Simulation summary

Task: estimate the r2SCAN result for trigonal BaTbPuO6 in P-31c.
Answer: net magnetic moment excluding 4f moments 1 μB per formula unit and magnetisation excluding the 4f contribution 0.073 T

Q: What does r2SCAN+U give for trigonal PmCrWO6 in P-31c?
A: The net magnetic moment excluding 4f moments is 3 μB per formula unit and the magnetisation excluding the 4f contribution is 0.30 T.

Task: estimate the r2SCAN+rVV10 result for monoclinic NdTbBr5 in P21/m.
Answer: net magnetic moment excluding 4f moments 0.00 μB per formula unit

Task: estimate the r2SCAN result for Nd3FeGaSe7 in P63.
Answer: net magnetic moment excluding 4f moments 0.00 μB per formula unit